compound, case, method, remark, emission width at 300 K (hole capture at charge 0) [eV]
orthorhombic Cs₂SO₄, Liᵢ defect, r2SCAN with HSE06 band edges, further charges may be stable, 1.17